Crystal	Symmetry	Theory	Remark	Formation energy per atom [eV per atom]
Zn2CdMgS4	I-42m	PET-OMAD-S+D3(BJ) (machine-learned potential)	-	-1.0
RbKTiO4	Cc	HSE06	-	-2.1
CaAg2InS4	I-42m	PBEsol	-	-0.7
FeS2O8	C2/m	r²SCAN+U+rVV10	-	-1.4
Bi4Au2Sr	Cmmm	r²SCAN+rVV10	-	-0.3
BiSb2Te3	P-3m1	r²SCAN+rVV10	-	-0.2
C22H13BrO3	P-1	r²SCAN+rVV10	-	-0.1
Ga2BNAs2	P3m1	r2SCAN	-	-0.1
AlGaCu4La2	P-3m1	r2SCAN	-	-0.3
GaAl2PBi2	P3m1	MS2	doubtful: it includes the strain energy of another functional's geometry	0.0
Th2C3	I-43d	r2SCAN	-	-0.4
SnPt2Ti2Si	P-4m2	vdW-DF-C09	doubtful: it includes the strain energy of another functional's geometry	-0.8